Computed values

formula	symmetry	method	result
Ta2NiSe7	C2/m, No. 12	r2SCAN+rVV10	density of states at the Fermi level with spin-orbit coupling 0.11 per eV per atom
La2Rh2Sn3	C2/m, No. 12	r2SCAN	density of states at the Fermi level with spin-orbit coupling 0.62 per eV per atom
MnPtZn	P-62m, No. 189	r2SCAN	density of states at the Fermi level with spin-orbit coupling 0.42 per eV per atom; cohesive energy with SOC 3.82 eV atom⁻¹
WMnFe4	F-43m, No. 216	r2SCAN	density of states at the Fermi level with spin-orbit coupling 0.61 per eV per atom; cohesive energy with SOC 4.79 eV atom⁻¹
Y6RhIr5	Cmmm, No. 65	r2SCAN	density of states at the Fermi level with spin-orbit coupling 0.28 per eV per atom; cohesive energy with SOC 5.99 eV atom⁻¹
Ti2IrB2	P4/mbm, No. 127	r2SCAN	density of states at the Fermi level with spin-orbit coupling 0.43 per eV per atom; cohesive energy with SOC 6.64 eV atom⁻¹
La2Ir3CuGe4	P-4m2, No. 115	r2SCAN	density of states at the Fermi level with spin-orbit coupling 0.52 per eV per atom
TiPt7Si2	I4/mmm, No. 139	r2SCAN	density of states at the Fermi level with spin-orbit coupling 0.28 per eV per atom; cohesive energy with SOC 5.81 eV atom⁻¹
Ti8Sn2Te	C2/m, No. 12	r2SCAN	density of states at the Fermi level with spin-orbit coupling 0.53 per eV per atom
Mg14CrBi	Amm2, No. 38	r2SCAN	density of states at the Fermi level with spin-orbit coupling 0.36 per eV per atom
Bi4As3Se	Pm	r2SCAN+rVV10	density of states at the Fermi level with spin-orbit coupling 0.33 per eV per atom
La2IrCu3	Fmmm	r2SCAN	density of states at the Fermi level with spin-orbit coupling 0.56 per eV per atom; cohesive energy with SOC 4.64 eV atom⁻¹
ZrTaNb14	Cmmm, No. 65	r2SCAN	density of states at the Fermi level with spin-orbit coupling 1.43 per eV per atom; cohesive energy with SOC 6.35 eV atom⁻¹
La5Ir2AgIn2	P4/mbm, No. 127	r2SCAN	density of states at the Fermi level with spin-orbit coupling 0.54 per eV per atom
CrAuSn4	P4/mcc	r2SCAN	density of states at the Fermi level with spin-orbit coupling 0.40 per eV per atom
Rb2InAt6O18	R-3, No. 148	r2SCAN	density of states at the Fermi level with spin-orbit coupling 0.33 per eV per atom
BaPdAuZn	R3m, No. 160	r2SCAN	density of states at the Fermi level with spin-orbit coupling 0.32 per eV per atom
SrAlSb	Pnma, No. 62	r2SCAN+rVV10	density of states at the Fermi level with spin-orbit coupling 0.08 per eV per atom
WNi9Al2	P4/mmm, No. 123	r2SCAN	density of states at the Fermi level with spin-orbit coupling 0.25 per eV per atom; cohesive energy with SOC 4.97 eV atom⁻¹
beta-silver telluride	P21/c, No. 14	r2SCAN	density of states at the Fermi level with spin-orbit coupling 0.017 per eV per atom
Rb2IrN2	P-3m1, No. 164	r2SCAN+rVV10	density of states at the Fermi level with spin-orbit coupling 0.19 per eV per atom; cohesive energy with SOC 3.70 eV atom⁻¹
Cu5AuGa2	I4/mmm, No. 139	r2SCAN	density of states at the Fermi level with spin-orbit coupling 0.29 per eV per atom
Ge4As2Te7	R-3m, No. 166	r2SCAN+rVV10	density of states at the Fermi level with spin-orbit coupling 0.006 per eV per atom
La3Pt2Au4	C2/m, No. 12	r2SCAN	density of states at the Fermi level with spin-orbit coupling 0.54 per eV per atom
Hf4FeP	P4/mcc, No. 124	r2SCAN	density of states at the Fermi level with spin-orbit coupling 0.68 per eV per atom; cohesive energy with SOC 5.87 eV atom⁻¹
ErPtGe2	Immm, No. 71	r2SCAN	density of states at the Fermi level with spin-orbit coupling 0.26 per eV per atom
Co2IrNb4Se12	C2/m, No. 12	r2SCAN+rVV10	density of states at the Fermi level with spin-orbit coupling 0.22 per eV per atom
CrMn2SbN	P4/mmm	r2SCAN	density of states at the Fermi level with spin-orbit coupling 0.32 per eV per atom
Au5Ge2Sb2	C2/m, No. 12	r2SCAN	density of states at the Fermi level with spin-orbit coupling 0.43 per eV per atom
Ca2MgPt4Sb3	P-4m2, No. 115	r2SCAN	density of states at the Fermi level with spin-orbit coupling 0.42 per eV per atom
Ni2ZrSb	P63/mmc, No. 194	r2SCAN	density of states at the Fermi level with spin-orbit coupling 0.70 per eV per atom
CaNi2Pt	R-3m, No. 166	r2SCAN	density of states at the Fermi level with spin-orbit coupling 0.61 per eV per atom; cohesive energy with SOC 4.48 eV atom⁻¹